According to r2SCAN, ordered IrGa0.5Al0.5 (Fm-3m, #225) has a unscreened plasma energy of free electrons of 4.56 eV, a lowest plasmon of 20.04 eV, a sunlight absorbed by an opaque piece of 49 %, a daylight through a 10 nm film of 31 % and a mean interband ε2 from 800 to 2500 nm of 23.